First-principles data

BiNbSe (C2/m) / r²SCAN / wavelength of the reflectance dip: 600 nm / reflectance at the dip: 45 %
FeAuBr3Cl (P1) / r²SCAN+U+rVV10 / energy above the hull (EAH): 113 meV per atom / ρ: 4.92 g/cm³ / formation energy with SOC: -0.462 eV atom⁻¹
K4AuH3 (Fmmm) / MS0 (remark: doubtful: it includes the strain energy of another functional's geometry) / heat of formation: -0.23 eV atom⁻¹
RbSeO2F (P21/m) / HSE / unit cell dimension a: 4.659 Å / b-axis length: 6.332 Å / lattice parameter c: 7.599 Å / ρ: 3.352 g/cm³ / avg. NN distance rNN: 1.951 Å / β angle of the conventional unit cell: 107.8 °